Rb$_3$NaIr$_2$O$_8$ (rubidium sodium iridium oxide) (space group C2/m, No. 12) by r²SCAN -> cell volume 509.3 Å³, number of formula units Z 2, volume per atom 18.19 Å³
In$_3$Al$_2$P$_3$Sb$_2$ (space group Imm2, No. 44) by MACE-MPA-0 (machine-learned potential) -> volume of the unit cell 541.4 Å³, number of formula units Z 2
SnO$_2$ (tin(IV) oxide) (space group P2$_1$, No. 4) by SevenNet-0 (machine-learned potential) -> cell volume (Z = 4) 266.0 Å³
TiTa$_4$Mo$_5$ intermetallic (space group P4/mmm, No. 123) by r²SCAN -> unit-cell volume (10 atoms) 164.6 Å³, volume per atom 16.46 Å³
Mg$_2$Sc$_2$Ir$_4$B (magnesium scandium iridium boride) (space group I4/mmm, No. 139) by GGA-PBEsol -> unit-cell volume (Z = 2) 268.7 Å³
GaB$_3$N$_3$As (space group Cm, No. 8) by rev-vdW-DF2 -> unit cell volume 194.3 Å³, number of atoms in the cell 16
InHgBi$_2$As$_2$ (indium mercury bismuth arsenide) (space group Pm, No. 6) by AM05 -> conventional cell volume 156.9 Å³, number of formula units Z 1
SnS$_2$O$_6$ (space group P-3m1, No. 164) by r²SCAN+D3(BJ) -> conventional cell volume (Z = 1) 128.8 Å³